Q: What does r2SCAN+rVV10 give for rhombohedral Cs8Au3Br4Cl (R-3m, no. 166)?
A: The unit cell volume (hexagonal axes) is 2198 Å³ and the number of formula units Z is 3.

Q: What does SOGGA give for cubic V6IrAu (Pm-3, no. 200)?
A: The unit cell volume is 107.6 Å³ and the number of formula units Z is 1.

Task: estimate the PET-MAD-S 1.6 (machine-learned potential) result for tetragonal CdAs2 (I4122, no. 98).
Answer: unit cell volume 306.8 Å³ and number of formula units Z 4

Task: estimate the PBEsol result for triclinic HfNbTaTiC4 (P-1, no. 2).
Answer: unit cell volume (16 atoms) 176.2 Å³